Calculated properties

At the r2SCAN level, Cs$_{3}$ScNb$_{2}$O$_{8}$ (P$\bar{3}$m1) shows a compression modulus of 52 GPa.
According to PET-OMAD-S (machine-learned potential), TiGeO4 (I-4m2) has a compression modulus of 189 GPa.